Computed values

compound; space group; theory; remark; net magnetic moment per f.u. [μB]
Ba2NiWO6; Fm-3m; LDA; in its own antiferromagnetic order; 0.00